Computed values

1. epsilon-bismuth(III) oxide: PBEsol unit cell volume (Z = 4) 349.1 Å³
2. Pd3IrGeSi3 in Pm, #6: optB88-vdW unit cell volume (Z = 1) 125.3 Å³
3. Ir3Y2Dy2 in I2_13, #199: r2SCAN unit cell volume 623.3 Å³, number of atoms in the cell 28
4. ordered Ba0.5Ca0.5Te in P4/mmm, #123: HSE06 unit cell volume (4 atoms) 154.3 Å³
5. rock-salt magnesium sulfide: vdW-DF3-opt2 unit cell volume (Z = 4) 140.4 Å³
6. Ni2H in P-3m1, #164: PET-OMat-S (machine-learned potential) unit cell volume (Z = 1) 23.57 Å³
7. KRbP3 in Fmmm, #69: r2SCAN unit cell volume (40 atoms) 1224 Å³
8. Ba4ZnCdAs2Sb2 in Cm: PBEsol+D3(BJ) unit cell volume 633.7 Å³, number of formula units Z 2, volume per atom 31.68 Å³
9. Zn3MgSe3Te in P3m1, #156: r2SCAN unit cell volume (8 atoms) 200.7 Å³, volume per atom 25.08 Å³
10. AgCsH2I4 in I422, #97: HSE06 unit cell volume (16 atoms) 568.5 Å³
11. Cu2PF in P-1, #2: r2SCAN+rVV10 unit cell volume (80 atoms) 1058 Å³
12. HfSc3O6 in P2_1/m, #11: r2SCAN unit cell volume 219.8 Å³, number of formula units Z 2, volume per atom 10.99 Å³
13. ordered Zn0.25Cd0.75O2 in R-3, #148: MACE-MPA-0 (machine-learned potential) unit cell volume (hexagonal axes, 36 atoms) 440.3 Å³
14. 6R-calcium digermanide in R-3m, #166: revTPSS unit cell volume (hexagonal axes, 18 atoms) 420.2 Å³
15. AlMo4Ti5 in P4/mmm, #123: r2SCAN unit cell volume 158.6 Å³, number of atoms in the cell 10
16. Tl4CsF5 in P2_1/m, #11: r2SCAN unit cell volume (Z = 2) 486.8 Å³
17. Rb2Cu2CrTe4 in C2/m: r2SCAN+rVV10 unit cell volume (Z = 2) 504.2 Å³
18. Pb2ZrTiO6 in I4mm: r2SCANh unit cell volume 269.6 Å³, number of atoms in the cell 20, volume per atom 13.48 Å³
19. Zr2Ag in I4/mmm: r2SCAN unit cell volume (6 atoms) 127.8 Å³, volume per atom 21.30 Å³
20. PdCrNbO6 in P-421m: r2SCAN unit cell volume (18 atoms) 194.2 Å³
21. Al4CuRh in Cmmm, #65: PET-OMat-S (machine-learned potential) unit cell volume 199.8 Å³, number of atoms in the cell 12, volume per atom 16.65 Å³
22. In2GePo in I-42d, #122: r2SCAN+rVV10 unit cell volume 537.4 Å³, number of formula units Z 4
23. CoRu2 in C2/c, #15: r2SCAN unit cell volume 151.5 Å³, number of atoms in the cell 12
24. NiRh4 in I4/m, #87: r2SCAN unit cell volume 131.4 Å³, number of atoms in the cell 10
25. AgCuAl2Te4 in I-4: r2SCAN+rVV10 unit cell volume 457.3 Å³, number of atoms in the cell 16
26. BiLuO3 in R3c, #161: HSE06 unit cell volume (hexagonal axes) 472.2 Å³, number of formula units Z 6, volume per atom 15.74 Å³
27. NiCuHf2 in Amm2, #38: SevenNet-0 (machine-learned potential) unit cell volume (8 atoms) 134.0 Å³
28. GaTaO4 in C2/m: PBEsol unit cell volume (24 atoms) 300.0 Å³
29. Ga4CoRu2Sc in R-3m, #166: PET-OMat-S (machine-learned potential) unit cell volume (hexagonal axes) 348.8 Å³, number of atoms in the cell 24, volume per atom 14.53 Å³
30. Al2In2AsSb3 in P-4m2, #115: GAM unit cell volume 261.4 Å³, number of formula units Z 1
31. InAu6Cr in P4/mmm, #123: r2SCAN unit cell volume 142.2 Å³, number of atoms in the cell 8, volume per atom 17.77 Å³
32. FeB-type hafnium monosilicide in Pnma, #62: SevenNet-l3i5 (machine-learned potential) unit cell volume 137.3 Å³, number of formula units Z 4